crystal	symmetry	system	functional	remark	result
scandium hafnium nitride Sc<sub>3</sub>Hf<sub>5</sub>N<sub>8</sub>	No. 166	(01-12) face	the study of adsorption in HSE06+D4 (starting from r²SCAN's structures)	on one of two sides that nearly tie	adsorption energy of H by HSE06+D4 -0.63 eV
Ba<sub>2</sub>B<sub>2</sub>O<sub>5</sub> (barium pyroborate)	No. 14	300 K	DFT (r2SCAN)	-	lattice thermal conductivity 1.6 W/(m K); isotopically pure lattice thermal conductivity 1.6 W/(m K); lattice thermal conductivity in 100 nm grains 1.2 W/(m K); lattice thermal diffusivity 0.87 mm²/s; isochoric heat capacity 1.78 MJ/(m³ K); heat capacity weighted anharmonic linewidth percent of frequency 4.5